Simulation summary

1. Cs3NaPb2F9 (P-3m1): r²SCAN ε_2^inter(3 eV) 0.60, ε_2^inter(5 eV) 0.32
2. elpasolite Cs2NaYBr6: r2SCAN+rVV10 energy offset between the first and second valence bands 0.00 eV
3. ZnC2H6 (P21/c): r2SCAN+rVV10 band gap pressure coefficient -105 meV/GPa, theoretical volume deformation potential of the band gap a_V 1.12 eV, theoretical slope of the minimum direct gap vs. ln(V/V_0) -0.20 eV, bulk modulus under hydrostatic loading 10.7 GPa
4. AlSb (P42/mnm): HSE theoretical E_gap 1.33 eV [measured: AlSb (zincblende, F-43m): band gap = 1.58 eV (300 K)]
5. Pt3AuB (C2/m): r²SCAN rigidity modulus 45.7 GPa, elastic modulus (E) 128 GPa, Poisson's ratio 0.40, mass density 18.1 g/cm^3, bulk modulus under hydrostatic loading 218 GPa, universal anisotropic index 2.6
6. SrCrCoPdP3 (C2/m): r²SCAN mass density 5.42 g/cm^3, energy relative to competing phases 128 meV/atom, atomisation energy per atom 4.14 eV/atom, N(E_F) 0.37 per eV per atom
7. CaMg2Bi2(0001) (P-3m1)/BaTiO3(110) (P4mm) heterojunction, fit 3: r2SCAN+rVV10 with HSE06 band edges valence band step from BaTiO3 to CaMg2Bi2 3.91 eV, conduction band step from BaTiO3 to CaMg2Bi2 1.20 eV
8. CsNa2Li4B7O14 (P-1): r²SCAN effective mass of holes at 3° to the bc-plane normal 8.9 m0, effective mass of holes at 15° to the b-axis 28 m0, m_h* (20° from c*) 36 m0
9. C11H9Cl2NO2 (P-1): r2SCAN+rVV10 shifted to the HSE06 gap real part of the refractive index at 589 nm with the electric field 29° off the b axis 1.53, refractive index at 589 nm at 37° to the c axis 1.87, n(589 nm) at 41° from the a axis 2.15
10. Ca2HfZrN4 (P2/m): HSE06 + spin-orbit coupling relaxation-time-normalized electrical conductivity of the undoped crystal at 900 K 0.0016 ×10¹⁸ per Ω m s
11. SrGa2As2 (P2/m), oxygen at the arsenic position, 2n site at (0.26, 0.5, 0.53): r2SCAN with HSE06 band edges (remark: further charges may be stable) (1+/0) donor level above the valence band 0.17 eV, (1+/0) donor level below the conduction band 0.65 eV, (0/1-) acceptor level above the valence band 0.41 eV, (0/1-) acceptor level below the conduction band 0.41 eV, (1-/3-) transition level above the valence band 0.48 eV, (1-/3-) transition level below the conduction band 0.35 eV
12. Sr4AsP (Cmcm): PET-OMAD-S (machine-learned potential) E_f -0.85 eV/atom